At the PET-OMAD-S (machine-learned potential) level, Al₂AsIn₃N₂P₂ [Pm] shows a unit cell volume (Z = 2) of 387.3 Å³.
At the vdW-DF-cx level, CdHg₃STe₃ [Amm2] shows a volume of the conventional unit cell of 507.5 Å³ and a number of atoms in the cell of 16.
According to r²SCAN, MgRh₅Zr₆ [Immm] has a unit cell volume (24 atoms) of 438.7 Å³.
At the PET-OMAD-S (machine-learned potential) level, Ag₂Cu₃KP₂ [R-3m] shows a unit cell volume (hexagonal axes) of 446.5 Å³ and a number of formula units Z of 3.
At the LDA level, GeNiPtSi [P4mm] shows a volume of the conventional unit cell (4 atoms) of 54.16 Å³.
At the rVV10 level, S₃Se₂TeTi₃ [P3m1] shows a volume of the unit cell (9 atoms) of 199.0 Å³.
According to MACE-MPA-0 (machine-learned potential), AlCuNiTi [Imm2] has a unit cell volume of 105.7 Å³ and a number of atoms in the cell of 8.
According to PET-OMat-S (machine-learned potential), Pt3Zn2Al [P4/mmm] has a cell volume V of 87.88 Å³ and a number of formula units Z of 1.
At the HSE06 level, TaNbAs4 [P1] shows a conventional cell volume of 107.0 Å³ and a number of atoms in the cell of 6.
According to GGA-PBE, GaInO₆Zn₃ [R3m] has a cell volume (hexagonal axes) of 406.0 Å³ and a number of atoms in the cell of 33.
According to vdW-DF3-opt2, GeSi5C2 [Amm2] has a unit cell volume of 243.9 Å³ and a number of atoms in the cell of 16.
According to r2SCAN+U, LiMnO₄Ti [C2/m] has a volume of the unit cell of 300.2 Å³, a number of atoms in the cell of 28 and a volume per atom of 10.72 Å³.
At the GGA-PBEsol level, Co₂ILa₂ [P-6m2] shows a volume of the unit cell (Z = 1) of 121.0 Å³.
At the r²SCAN level, CaGa2Si2 [P-3m1] shows a unit cell volume (5 atoms) of 104.5 Å³.
According to r²SCAN, BaO₆Ta₂ [P4/mmm] has a unit-cell volume of 127.5 Å³ and a number of atoms in the cell of 9.
At the PET-OMat-S (machine-learned potential) level, perovskite-type BRh₃Sm shows a unit cell volume of 75.62 Å³, a number of atoms in the cell of 5 and a volume per atom of 15.12 Å³.
At the HSE06 level, AlAuTe₂ [I-42d] shows a cell volume V (Z = 4) of 479.4 Å³.
According to r²SCAN, NaGa2Bi2 [P63/mmc] has a volume of the unit cell of 301.5 Å³ and a number of atoms in the cell of 10.
According to PET-OMat-S (machine-learned potential), Al₃CdNi₁₂ [P4/mmm] has a conventional cell volume (Z = 1) of 186.6 Å³.
According to r2SCAN+D3(BJ)-ATM, Ti3Ir2AgGaAl2 [Amm2] has a conventional cell volume of 275.3 Å³, a number of formula units Z of 2 and a volume per atom of 15.30 Å³.
According to r²SCAN, CaMg₅Y₂ [I4/mmm] has a unit-cell volume (16 atoms) of 432.6 Å³ and a volume per atom of 27.04 Å³.
According to GGA-PBEsol, AsB₃O₆ [P2₁2₁2₁] has a volume of the conventional unit cell of 599.6 Å³ and a number of atoms in the cell of 40.
At the r²SCAN level, HfLi₂O₃ [C2/c] shows a conventional cell volume of 238.6 Å³ and a number of atoms in the cell of 24.
At the r2SCAN+rVV10 level, LiMg3AlTeSe4 [R-3m] shows a cell volume V (hexagonal axes) of 1357 Å³ and a number of formula units Z of 6.